{"formula": "TiW2NbSe8", "sg": "P-6m2", "xc": "N12-SX", "density of states within about 0.4 eV of the Fermi level [states/eV per atom]": 0.221}
{"formula": "MnAl(001) on MgMoN2(10-12)", "xc": "r2SCAN+rVV10", "remark": "this method failed a lab check: work of separation", "work of separation [J/m²]": 3.23}
{"formula": "Ta5VRh2", "sg": "P-4m2", "xc": "r²SCAN", "interband ε2 (3 eV)": 16, "interband ε2 (5 eV)": 11}
{"formula": "ZrNbMn2", "sg": "Fm-3m", "case": "point defect Ta_Nb, 1 in every 8 substituted", "xc": "r²SCAN", "substitution energy [eV]": -0.22}
{"formula": "theta-Al2O3", "sg": "C2/m", "case": "vacancy of Al next to interstitial H", "xc": "HSE06", "binding energy (positive if they attract) (between neutral defects) [eV]": 6.05}
{"formula": "silver hexaselenohypodiphosphate (Ag2PSe3)", "sg": "P2_12_12_1", "case": "point defect O_Se, 4a position (0.24, 0.2, 0.79), optimal growth conditions for forming this defect", "xc": "r2SCAN with HSE06 band edges", "formation energy with Fermi level at valence band top (charge 0) [eV]": 0.80, "formation energy with Fermi level at valence band top (charge -1) [eV]": 2.36, "formation energy with Fermi level at valence band top (charge -2) [eV]": 3.59}
{"formula": "barium orthothiophosphate (Ba3P2S8)", "sg": "R-3m", "xc": "r2SCAN+rVV10", "remark": "has imaginary modes", "most imaginary phonon frequency [cm-1]": -35, "highest phonon frequency [cm-1]": 606, "highest longitudinal phonon frequency at gamma [cm-1]": 606}
{"formula": "MgRh2Se4", "sg": "Fd-3m", "xc": "r2SCAN+rVV10", "net moment [μB/atom]": 0.00}
{"formula": "Nb3Au2", "case": "thin (110)-oriented layer, ≈10 Å thick, Nb → V substitution at the outermost Nb sites", "xc": "HSE06", "density of states within about 0.2 eV of the Fermi level [states/eV per atom]": 0.523}
{"formula": "RhCo3Ni2Pt6", "sg": "I4/mmm", "xc": "PBEsol", "energy of formation [eV/atom]": -0.06}
{"formula": "aluminum arsenide (AlAs)", "xc": "the RPA on formation and cohesion (on r2SCAN's orbitals)", "formation energy by the RPA [eV per atom]": -0.66, "experimental value": "formation enthalpy -27 kcal/mol"}
{"formula": "AgTaP2O6(P2O7)", "sg": "P2_12_12_1", "xc": "r2SCAN shifted to the HSE06 gap", "refractive index at 589 nm (along a)": 1.71, "refractive index at 589 nm (along b)": 1.74, "refractive index at 589 nm (along c)": 1.74}
{"formula": "WHBr6", "sg": "P-1", "xc": "HSE06", "computed band gap [eV]": 1.04}
{"formula": "Ni4InSn2Sb", "sg": "Pmm2", "xc": "PBEsol", "bulk modulus [GPa]": 125}
{"formula": "Ba2CoHgO4", "sg": "P2/m", "xc": "PBEsol+SOC", "largest spin moment on one atom [μB]": 2.342, "largest orbital moment on one atom, in size [μB]": 0.079}
{"formula": "C10H12O3N2", "sg": "P1", "xc": "r2SCAN+rVV10 shifted to the HSE06 gap", "refractive index at 589 nm (at 22° from c)": 1.53, "refractive index at 589 nm (at 45° from a)": 1.63, "refractive index at 589 nm (at 35° from b)": 1.68}
{"formula": "TiAg4Cu5", "sg": "P3m1", "xc": "PET-OMat-S (machine-learned potential)", "bulk modulus [GPa]": 110}
{"formula": "Ca2FeAsO6", "sg": "P4mm", "xc": "r2SCAN+U", "distance to the next valence band of its spin [eV]": 0.48}
{"formula": "K2NaTlO3", "sg": "P2_1/c", "xc": "HSE06", "computed band gap [eV]": 2.66}
{"formula": "cesium uranyl bromide (Cs2UO2Br4)", "sg": "P2_1/c", "case": "T/K = 300", "xc": "r2SCAN+rVV10", "lattice thermal conductivity (b) [W/(m K)]": 0.28, "lattice thermal conductivity (c) [W/(m K)]": 0.31}
{"formula": "FrZn3F9", "sg": "P6/mmm", "xc": "r²SCAN", "reflectance (450 nm) [%]": 16, "reflectance (550 nm) [%]": 35, "reflectance (633 nm) [%]": 41, "reflectance (650 nm) [%]": 40}
{"formula": "Ti2CBi", "sg": "P6_3/mmc", "xc": "r²SCAN", "elastic constant (C11) [GPa]": 214, "elastic constant (C12) [GPa]": 134, "elastic constant (C13) [GPa]": 58.2, "elastic constant (C33) [GPa]": 200, "elastic constant (C44) [GPa]": 57.8}
{"formula": "NaGe2N3", "sg": "Cmc2_1", "xc": "HSE06", "computed least direct gap [eV]": 4.13, "computed band gap with spin-orbit coupling [eV]": 4.00}
{"formula": "melt-quenched amorphous Ge24As10Te42Se24", "xc": "r2SCAN with HSE06's shift", "remark": "a learned potential made the glass", "refractive index at 1550 nm": 3.450}